r²SCAN+rVV10 run on Ti4TaTc4 in I4mm finished: magnetization M = 0.00 μB per atom
r2SCAN meta-GGA run on CdZnGe2O6 in R3 finished: magnetization M = 0.00 μB per atom
r2SCAN meta-GGA run on Pd7As2Te2 in Imm2 finished: magnetization M = 0.00 μB per atom
PBE0 run on tetragonal Ruddlesden-Popper Sr3Hf2O7 in I4/mmm finished: magnetization M = 0.00 μB per atom
r2SCAN meta-GGA run on Li17Sr2 in R-3m finished: magnetization M = 0.00 μB per atom
GGA-PBE run on Zr3Sn in Fm-3m finished: magnetization M = 0.22 μB per atom
r2SCAN meta-GGA run on Na3Ir4Ge4 in I-43m finished: magnetization M = 0.00 μB per atom
vdW-DF-cx run on LiPb2NbO5 in P4mm finished: magnetization M = 0.00 μB per atom